| formula | symmetry | functional | result |
|---|---|---|---|
| orthorhombic AuIn | Imma, No. 74 | vdW-DF-C09 | cell volume V 163.9 Å³; number of atoms in the cell 8 |
| monoclinic Al<sub>5</sub>N<sub>2</sub>Sb<sub>2</sub>As | C2, No. 5 | PBEsol | cell volume V 367.5 Å³; number of formula units Z 2 |
| hexagonal ScSH | P-6m2, No. 187 | PET-OMat-S (machine-learned potential) | cell volume V 37.56 Å³; number of formula units Z 1 |
| orthorhombic Cu<sub>3</sub>InSb<sub>2</sub> | Cmcm, No. 63 | r2SCAN+rVV10 | cell volume V 447.6 Å³; number of atoms in the cell 24 |